cubic HfNiBi (F$\bar{4}$3m, cubic)
functional: SevenNet-0 (machine-learned potential)
unit cell volume: 244.1 Å³
number of atoms in the cell: 12

tetragonal MgTiGa$_2$ (P4/mmm, tetragonal)
functional: optB88-vdW
unit cell volume: 65.62 Å³
number of formula units Z: 1
volume per atom: 16.40 Å³

tetragonal MgHgGePbP$_4$ (I$\bar{4}$, tetragonal)
functional: PBE0
cell volume V (Z = 2): 386.7 Å³

tetragonal Na$_2$TiWN$_4$ (I$\bar{4}$, tetragonal)
functional: DFT-PBEsol
unit cell volume (Z = 2): 234.9 Å³